According to r2SCAN, ZrTaPd₄ (space group Cmmm) has a formation energy of -0.63 eV per atom.
At the r2SCAN+rVV10 level, GaSeBr₇ (space group Pc) shows a formation energy of -0.51 eV per atom.
According to r2SCAN+rVV10, K₂PbHgI₄ (space group C2/m) has a formation energy of -1.06 eV per atom.
According to PBEsol, CsK3S2 (space group Fmmm) has a formation energy of -1.06 eV per atom.
According to r2SCAN, ZrNb6Sn6 (space group P6/mmm) has a formation energy of -0.29 eV per atom.
At the MACE-MPA-0+D3(BJ) (machine-learned potential) level, HfSnPtSe₆ (space group Cm) shows a formation energy of -0.69 eV per atom.
At the r2SCAN+rVV10 level, ScPaTe₄ (space group P2/m) shows a formation energy of -1.13 eV per atom.
According to PBEsol+D3(BJ), Cd₂Cu₃Si (space group P6₃/mmc) (remark: doubtful: it includes the strain energy of another functional's geometry) has a formation energy of -0.04 eV per atom.